Calculated properties

EAM (force field) gives CoPt2Pd5 (I4/mmm) a unit cell volume (Z = 2) of 229.0 Å³. SevenNet-l3i5 (machine-learned potential) predicts that HfNbF6 (No. 225) has a unit cell volume of 606.4 Å³ and a number of atoms in the cell of 32.